Calculated properties

Q: What does r²SCAN+rVV10 shifted to the HSE06 gap give for SbPS4 (space group No. 11)?
A: The theoretical absorption onset energy minus bandgap is 0.21 eV, the E_onset (direct absorption, α = 10/μm) is 2.45 eV, the direct absorption coefficient at 589 nm is 0.00 per μm and the ideal solar cell efficiency η (thickness L = 0.5 μm, direct absorption) is 16.0 %.

Q: What does r2SCAN give for Ga3Fe3Mn2 (space group No. 47)?
A: The ρ_calc is 7.80 g/cc, the energy relative to the most stable decomposition products is 47 meV per atom, the E_coh is 3.76 eV per atom and the DOS at the Fermi level is 0.51 per eV per atom.

Task: estimate the r2SCAN result for Zr3Cu4P2 (space group P-62m).
Answer: shear modulus 83.1 GPa, Young's modulus (Y) 212 GPa, Poisson ratio 0.28, ρ_calc 7.31 g/cc, bulk modulus B 159 GPa and universal anisotropy index A^U 0.56

Q: What does r²SCAN+rVV10 give for ordered VSe1.5S0.5 (space group No. 6)?
A: The area-normalized exfoliation energy is 23.1 meV Å⁻², the E_exfol/atom is 77 meV per atom, the monolayer density of states at the Fermi level is 0.21 per eV per atom, the monolayer band overlap is 0.57 eV and the vacuum level difference between the two sides of the monolayer is 0.19 eV.

Task: estimate the r²SCAN+rVV10 with HSE06 band edges result for a Ba antisite on the Y site (BaY) in AgYBaSe3 (space group No. 63) (at the allowed chemical potentials that minimize its formation energy).
Answer: defect formation energy of the 0 charge state for EF at the valence band edge 1.28 eV and defect formation energy of the -1 charge state for EF at the valence band edge 1.31 eV

Task: estimate the r²SCAN+rVV10 result for RuTl2LiCl6 (space group No. 164).
Answer: cell volume per atom 23.8 Å3/atom

Q: What does r2SCAN give for GaCoLa5 (space group No. 15)?
A: The ΔHf is -0.15 eV per atom.

Task: estimate the r²SCAN+rVV10 result for C5H12ClNO2 (space group No. 4).
Answer: ΔHf -0.47 eV per atom

Task: estimate the r2SCAN result for Cu5Ni5Sr2 (space group No. 47).
Answer: elastic stiffness constant C44 44.6 GPa, elastic stiffness constant C55 53.2 GPa and elastic stiffness constant C66 62.6 GPa

Q: What does r2SCAN give for Mg3AuIn (space group Pm-3m)?
A: The absorptive part of the interband relative permittivity at 0.5 eV is 117, the absorptive part of the interband relative permittivity at 0.75 eV is 94, the absorptive part of the interband relative permittivity at 1 eV is 70, the absorptive part of the interband relative permittivity at 1.25 eV is 34, the absorptive part of the interband relative permittivity at 1.5 eV is 22 and the absorptive part of the interband relative permittivity at 2 eV is 13.

Q: What does r2SCAN give for PdAgBrF2 (space group No. 63)?
A: The ΔHf is -0.98 eV per atom.

Task: estimate the r²SCAN with HSE06 band edges result for a vacancy on the Zn sublattice (VZn) in ordered Mg0.25Zn0.75S (space group No. 215) (remark: further charges may be stable).
Answer: zero-phonon line (ZPL) for electron capture at q = -1 2.01 eV, Franck–Condon relaxation energy on electron trapping by the -1 charge state 0.49 eV, average phonon energy for electron capture in charge state -1 28 meV, HR factor S, lower limit (e⁻ capture, charge state -1) 17.3, classical barrier height Eb for radiationless electron capture at defect charge -1 1.16 eV and photoluminescence peak energy for radiative recombination of a conduction-band electron with the defect in charge state -1 1.51 eV

Task: estimate the r²SCAN+rVV10 result for UAuI6 (space group No. 12).
Answer: energy above the convex hull 33 meV per atom, E_coh 2.96 eV per atom, ρ_calc 6.32 g/cc and ΔEf with SOC -0.640 eV per atom

Q: What does r2SCAN give for CsKH6TeO10S (space group No. 14)?
A: The elastic stiffness constant C44 is 15.6 GPa, the elastic stiffness constant C55 is 18.2 GPa, the elastic stiffness constant C66 is 15.2 GPa, the elastic stiffness constant C15 is 0.7 GPa, the elastic stiffness constant C25 is -4.8 GPa and the elastic stiffness constant C35 is 1.3 GPa.

Task: estimate the r²SCAN+U result for WGaBa2O6 (space group No. 166).
Answer: ΔHf -2.64 eV per atom

Task: estimate the r²SCAN+rVV10 result for Ta2NiTe6 (space group C2/m).
Answer: Ni-3d N(EF) per eV per Ni atom 0.26, Ta-5d N(EF) per eV per Ta atom 0.56, Te-5s N(EF) per eV per Te atom 0.006 and Te-5p N(EF) per eV per Te atom 0.16